First-principles data

According to r2SCAN+rVV10, SrH2Cl4 (Fdd2) has an atomic volume of 24.2 Å3/atom.
According to PET-OMAD-S (machine-learned potential), Cr1 Ge4 V3 Zr4 (C2/m, No. 12) (at 10 GPa) has an atomic volume of 15.3 Å3/atom.
At the DFT (r2SCAN) level, N2 O1 Zr2 (Cm, No. 8) shows an atomic volume of 12.1 Å3/atom.
At the CHGNet 0.3.0 (machine-learned potential) level, B2 C2 La3 N2 (C2/m, No. 12) (+1% biaxial strain in the (100) plane) shows an atomic volume of 16.3 Å3/atom.